Calculated properties

r2SCAN+D4 run on CdSb4Te7 (No. 164) finished: total spin moment = 0.00 μB per formula unit
r2SCAN+rVV10 run on SrGeN (No. 129) finished: magnetic moment = 0.00 μB per formula unit
PBE run on CdMnS2 (Cm) (remark: another spin order may be lower) finished: total spin moment = 5.0 μB/formula unit
r2SCAN+rVV10 run on As2SeS2 (Cmc21) finished: total spin moment = 0.00 μB/formula unit
r2SCAN run on Co4ZnGa3 (R-3m) finished: net moment per formula unit = 0.00 μB
revTPSS run on Ni17B8 (No. 225) finished: magnetic moment = 0.00 μB/formula unit
r2SCAN+U run on BeCoTe2O6 (No. 4) finished: net moment = 0.00 μB/formula unit
LDA run on PtRu2CoSi4 (No. 6) finished: net moment = 0.09 μB/formula unit
PBEsol+SOC run on Hf3VNi4 (No. 123) (remark: another spin order may be lower) finished: total magnetic moment per formula unit = 1.68 μB
r2SCAN+U run on Mn6O5F7 (No. 5) finished: magnetic moment = 25.00 μB/formula unit
r2SCAN run on LaCrH6 (R-3m) (remark: not the ground state) finished: net magnetic moment = 3.00 μB per formula unit
r2SCAN+U run on Fe2O(PO4) (No. 15) finished: magnetic moment = 0.00 μB/formula unit
r2SCAN+rVV10 run on zincblende CdS finished: net moment = 0.00 μB/formula unit
r2SCAN run on alpha-Fe2O3 (remark: other calculations of this phase find no net moment) finished: net magnetic moment = 10.0 μB per formula unit
r2SCAN run on SmPdAl (No. 189) (remark: 4f moments left out) finished: total magnetization = 0.00 μB per formula unit
r2SCAN run on Mn2Au2SnSb (No. 115) finished: total magnetization = 9.05 μB per formula unit
PBE0 run on fluorite-type CrO2 (remark: another spin order may be lower) finished: magnetic moment = 2.00 μB per formula unit
optB88-vdW run on Re2FeAl (No. 47) (remark: another spin order may be lower) finished: net magnetic moment = 0.96 μB/formula unit
LAK run on Co2NiCu (No. 12) (remark: another spin order may be lower) finished: magnetic moment = 4.37 μB/formula unit
r2SCAN run on NiZnSn2O6 (No. 146) finished: total spin moment per formula unit = 0.00 μB
PBEsol run on BaPtSn (No. 187) finished: net magnetic moment = 0.00 μB/formula unit
PBEsol+D3(BJ) run on CeB6 (Pm-3m) (remark: other calculations of this phase find no net moment) finished: magnetic moment per formula unit = 0.63 μB
HSE06 run on TlCa2I5 (No. 63) finished: total magnetic moment per formula unit = 0.00 μB
PBE+D3 run on MnPS3 (No. 12) (remark: D3 may have made this false; in its own antiferromagnetic order) finished: magnetic moment = 0.00 μB/formula unit
PBE+U run on K4MgFe3F12 (Cmmm) (remark: another spin order may be lower) finished: magnetic moment = 12.0 μB/formula unit
r2SCAN+U run on Rb2SnF6 (No. 225) finished: magnetic moment = 0.00 μB/formula unit
r2SCAN run on DyNi2BeSi (P4/nmm) (remark: 4f moments left out) finished: net magnetic moment = 0.00 μB per formula unit
r2SCAN run on SrTiInSi2 (No. 131) finished: magnetic moment = 0.00 μB/formula unit
BEEF-vdW run on FeRh4ZnSn2 (No. 123) (remark: another spin order may be lower) finished: net moment = 3.94 μB/formula unit
PBEsol run on Co3Ag3Cu (No. 160) (remark: another spin order may be lower) finished: magnetic moment = 5.00 μB/formula unit
r2SCAN run on VTe4 (No. 15) (remark: another spin order may be lower) finished: net moment = 1.03 μB/formula unit
r2SCAN run on ZrVGe (No. 129) finished: total spin moment = 0.00 μB/formula unit